| formula | symmetry | method | result |
|---|---|---|---|
| Al3 As5 Ga2 In1 P1 | Cm, no. 8 | WC | cell volume V (Z = 2) 567.7 Å³ |
| Bi1 O7 Sb1 Y2 | Imma, no. 74 | DFT (PBE) | unit cell volume (44 atoms) 621.8 Å³ |